Calculated properties

Ni2Al3 with Co on 1 of 8 Ni sites was studied in r²SCAN, where its relative volume change upon formation from the pure elements equals -1.92 %, its Δ<sub>f</sub>H equals -0.610 eV/atom and its energy with respect to the most stable combination of other phases equals 0.010 eV/atom.
Within r²SCAN, Cu<sub>3</sub>Sn with 2 of 10 Sn atoms replaced by Zn is found to have a relative volume change upon formation from the pure elements of -8.09 %, a Δ<sub>f</sub>H of -0.01020 eV/atom and an energy with respect to the most stable combination of other phases of 0.022 eV/atom.
the compound CoSn was studied in r²SCAN, where its relative volume change upon formation from the pure elements equals -13.1 %, its Δ<sub>f</sub>H equals -2.34 kJ/mol, its energy with respect to the most stable combination of other phases equals -1.94 kJ/mol, its Young's modulus E equals 207 GPa, its bulk modulus equals 144 GPa and its modulus of rigidity equals 82 GPa.
Within r²SCAN, Pd<sub>2</sub>Al alloyed with Au at 6 of 16 Pd positions and Sb at 2 of 8 Al positions is found to have a relative volume change upon formation from the pure elements of -7.24 %, a Δ<sub>f</sub>H of -0.546 eV/atom and an energy with respect to the most stable combination of other phases of 0.047 eV/atom.
Pt3In2 was studied in r²SCAN, where its relative volume change upon formation from the pure elements equals -4.19 %, its Δ<sub>f</sub>H equals -281.0 kJ/mol and its energy with respect to the most stable combination of other phases equals -29.0 kJ/mol.
Within r²SCAN, Pd2Sn is found to have a relative volume change upon formation from the pure elements of -12.17 %, a Δ<sub>f</sub>H of -167.37 kJ/mol, an energy with respect to the most stable combination of other phases of -7.44 kJ/mol, a Young's modulus E of 68.700 GPa, a bulk modulus of 143.9 GPa and a modulus of rigidity of 24.2 GPa.
NiSn alloyed with Cu at 5 of 10 Ni positions and Ga at 4 of 10 Sn positions was studied in r²SCAN (remark: it fails the test of stability), where its relative volume change upon formation from the pure elements equals -7.63 %, its Δ<sub>f</sub>H equals -0.1358 eV/atom and its energy with respect to the most stable combination of other phases equals 0.0893 eV/atom.
Within r²SCAN, Cu5Sn4 with Au on 7 of 15 Cu sites and Zn on 5 of 12 Sn sites is found to have a relative volume change upon formation from the pure elements of 0.536 %, a Δ<sub>f</sub>H of -0.114 eV/atom and an energy with respect to the most stable combination of other phases of 0.026 eV/atom.